r2SCAN+rVV10 gives the sodium thallium gallium bromide NaTl<sub>2</sub>GaBr<sub>4</sub> [P2/m, no. 10] a cell volume V of 253.6 Å³, a number of formula units Z of 1 and a volume per atom of 31.70 Å³.
CAM-B3LYP predicts that strontium nitride (Sr<sub>3</sub>N<sub>2</sub>) [R-3c, no. 167] has a cell volume V (hexagonal axes, 30 atoms) of 675.0 Å³.
PET-OMat-S (machine-learned potential) gives Hg<sub>6</sub>S<sub>5</sub>Te [R3, no. 146] a cell volume V (hexagonal axes, Z = 3) of 1027 Å³.
DFT (r2SCAN) predicts that intermetallic Ti<sub>2</sub>Ta<sub>5</sub>Nb<sub>5</sub> [C2/m, no. 12] has a cell volume V of 429.6 Å³ and a number of formula units Z of 2.
r2SCAN+rVV10 gives Sr<sub>2</sub>Sb<sub>2</sub>C<sub>6</sub>Se<sub>5</sub> [R-3m, no. 166] a cell volume V (hexagonal axes, Z = 3) of 970.6 Å³.
DFT-PBEsol predicts that GeZnO<sub>2</sub> [P4/nmm, no. 129] has a cell volume V (Z = 2) of 116.7 Å³ and a volume per atom of 14.59 Å³.
OFR2 gives Mg3Sb2 [P-3m1] a cell volume V of 127.4 Å³, a number of formula units Z of 1 and a volume per atom of 25.49 Å³.
DFT-PBEsol predicts that TiSiC<sub>2</sub> [P3m1, no. 156] has a cell volume V (8 atoms) of 92.52 Å³.
DFT (r2SCAN) gives the lithium manganese tantalum sulfide Li<sub>4</sub>Mn<sub>3</sub>TaS<sub>8</sub> [R-3m, no. 166] a cell volume V (hexagonal axes, Z = 3) of 813.6 Å³ and a volume per atom of 16.95 Å³.
DFT-PBE gives the scandium gallium aluminum nitride Sc<sub>2</sub>Ga<sub>3</sub>AlN<sub>6</sub> [P2/m, no. 10] a cell volume V of 122.7 Å³ and a number of formula units Z of 1.
SevenNet-0+D3(BJ) (machine-learned potential) gives K<sub>8</sub>SnSi<sub>3</sub>O<sub>12</sub> [Pm, no. 6] a cell volume V of 358.5 Å³ and a number of formula units Z of 1.
WC predicts that the strontium lanthanum silver fluoride Sr<sub>2</sub>LaAgF<sub>8</sub> [I4/mmm, no. 139] has a cell volume V of 380.6 Å³, a number of atoms in the cell of 24 and a volume per atom of 15.86 Å³.
r2SCAN+rVV10 predicts that the thallium bismuth indium chloride Tl<sub>2</sub>BiInCl<sub>6</sub> [R3, no. 146] has a cell volume V (hexagonal axes, Z = 3) of 916.5 Å³ and a volume per atom of 30.55 Å³.
SG4 gives SrCa2Zn5Ga4 [C2] a cell volume V (Z = 2) of 454.8 Å³ and a volume per atom of 18.95 Å³.
PET-OMat-S (machine-learned potential) gives Co3Zn [R-3m] a cell volume V (hexagonal axes, Z = 3) of 138.5 Å³ and a volume per atom of 11.54 Å³.
hybrid DFT (HSE06) predicts that Li4S3OH4 [Pm] has a cell volume V of 161.0 Å³, a number of formula units Z of 1 and a volume per atom of 13.41 Å³.